DFT results

optB88-vdW predicts that Ta6CSb (R-3, No. 148) has a unit cell volume (hexagonal axes) of 412.6 Å³, a number of atoms in the cell of 24 and a volume per atom of 17.19 Å³.
DFT-r2SCAN predicts that KBr (Pm-3m) has a cell volume V of 62.81 Å³ and a number of atoms in the cell of 2.
PBE+D3(BJ) gives B2NP (P3m1, No. 156) a unit cell volume (8 atoms) of 83.95 Å³ and a volume per atom of 10.49 Å³.
GFN1-xTB (tight binding) predicts that SbB3N4 (Pmm2, No. 25) has a unit cell volume of 106.9 Å³ and a number of formula units Z of 1.
MACE-MPA-0 (machine-learned potential) gives ordered ScSn0.75Ge0.25 (Pmm2, No. 25) a volume of the unit cell of 181.7 Å³ and a number of atoms in the cell of 8.
DFT-r2SCAN predicts that Y2MnCoSi2 (P2_1/m, No. 11) has a unit cell volume (Z = 2) of 216.8 Å³.
DFT-r2SCAN gives YCo4Si2 (P4_2/mnm, No. 136) a unit cell volume (Z = 2) of 186.8 Å³.
DFT-r2SCAN gives LiSr2Zn (Amm2, No. 38) a cell volume V of 278.0 Å³ and a number of atoms in the cell of 8.
DFT-PBEsol predicts that ScNiC2 (P4/nmm, No. 129) has a cell volume V of 79.72 Å³, a number of atoms in the cell of 8 and a volume per atom of 9.965 Å³.
r²SCAN+rVV10 gives TlBiHgCl6 (P-31c, No. 163) a volume of the unit cell (18 atoms) of 563.4 Å³.
DFT (LDA) gives rock salt lead telluride a volume of the unit cell of 256.4 Å³ and a number of formula units Z of 4.
r²SCAN+rVV10 gives KCuTe2 (P4/nmm, No. 129) a conventional cell volume (8 atoms) of 229.5 Å³.
MACE-MPA-0 (machine-learned potential) predicts that Nb5SiC6 (P31m, No. 157) has a cell volume V (12 atoms) of 153.5 Å³.
r²SCAN+rVV10 predicts that C8H8N2O4S2 (P-1, No. 2) has a unit cell volume of 506.4 Å³, a number of formula units Z of 2 and a volume per atom of 10.55 Å³.
rVV10 predicts that BiSb3P4Te4 (P1, No. 1) has a unit cell volume (Z = 1) of 387.6 Å³ and a volume per atom of 32.30 Å³.
DFT-r2SCAN predicts that La2SnTe (I4_1/amd, No. 141) has a cell volume V (16 atoms) of 565.3 Å³.
DFT-r2SCAN gives Y5Sc4Pd4 (I4/m, No. 87) a conventional cell volume of 628.2 Å³ and a number of formula units Z of 2.
r²SCAN+rVV10 gives CuCd2InSe4 (I-42m) a unit cell volume (16 atoms) of 419.7 Å³.
MACE-MPA-0 (machine-learned potential) gives Mn2Au3 (I4/mmm, No. 139) a unit cell volume (10 atoms) of 170.5 Å³ and a volume per atom of 17.05 Å³.
DFT-HSE06 gives LiSr3NbO6 (R-3c) a unit cell volume (hexagonal axes, 66 atoms) of 926.0 Å³ and a volume per atom of 14.03 Å³.
DFT-r2SCAN predicts that TiNbSi4 (Pmma, No. 51) has a unit cell volume of 174.5 Å³ and a number of formula units Z of 2.
DFT-r2SCAN gives Hf2GaSbPo2 (P-4m2, No. 115) a conventional cell volume of 159.4 Å³ and a number of atoms in the cell of 6.
PBE+D3(BJ) predicts that CuAu-ordered Ga2SbAs (P-4m2, No. 115) has a cell volume of 104.3 Å³, a number of formula units Z of 1 and a volume per atom of 26.07 Å³.
PET-MAD-S 1.6+D3(BJ) (machine-learned potential) gives ordered HgSe0.25Te0.75 (Pmm2, No. 25) a volume of the conventional unit cell (8 atoms) of 267.3 Å³.
HSEsol gives Cs2AgI3 (Pnma, No. 62) a cell volume V of 1085 Å³, a number of atoms in the cell of 24 and a volume per atom of 45.21 Å³.
r²SCAN+rVV10 gives Sn4GeTe4Se (R3m, No. 160) a volume of the conventional unit cell (hexagonal axes, 30 atoms) of 899.7 Å³.
optB88-vdW gives rhombohedral lanthanum aluminate (R-3c, No. 167) a cell volume (hexagonal axes, 30 atoms) of 334.8 Å³.
DFT-PBEsol predicts that YSc3BiTe3 (Amm2, No. 38) has a conventional cell volume of 413.8 Å³ and a number of formula units Z of 2.
DFT-r2SCAN gives YCuBC (P4/nmm, No. 129) a conventional cell volume (Z = 2) of 100.8 Å³.
DFT-PBEsol predicts that ordered PtS1.5Te0.5 (P-1, No. 2) has a unit-cell volume of 239.2 Å³, a number of atoms in the cell of 12 and a volume per atom of 19.93 Å³.
vdW-DF-cx gives Pd2InSn (P4/mmm) a unit cell volume of 72.51 Å³ and a number of atoms in the cell of 4.
DFT-r2SCAN gives thallium tetrafluoroaluminate (C2/c, No. 15) a volume of the unit cell of 326.9 Å³ and a number of atoms in the cell of 24.